LiTiHF6 (P1); r2SCAN; conventional cell volume 104.0 Å³; number of formula units Z 1
ZrSiN2O (Cc); r2SCAN; conventional cell volume 307.7 Å³; number of atoms in the cell 20; volume per atom 15.38 Å³
rock-salt NaBr (Fm-3m); PET-OMat (a learned potential that was trained on PBE), at its own relaxed structure and not DFT's; conventional cell volume 219.5 Å³; number of formula units Z 4; volume per atom 27.44 Å³
β-Ga2Se3; r2SCAN+rVV10; conventional cell volume (20 atoms) 492.2 Å³; volume per atom 24.61 Å³